[r²SCAN] BaPd4As2 in Cmmm: shortest Pd–As distance = 2.45 Å, shortest Ba–Pd distance = 3.47 Å
[r²SCAN] Ca3Ag3In in C2/m: mean Bader effective charge QB of Ca = 1.37 e, mean Bader effective charge QB of Ag = -1.23 e, mean Bader effective charge QB of In = -0.41 e
[r²SCAN] Li4(OH)3Br in P2_1/m: electron effective mass along the a axis = 0.49 m₀, electron effective mass me* along the b direction = 0.59 m₀, conduction-band effective mass normal to the (001) plane = 0.61 m₀
[GGA-PBE] BaIn2O4 in P2_1/c: formation energy from the elements = -1.86 eV per atom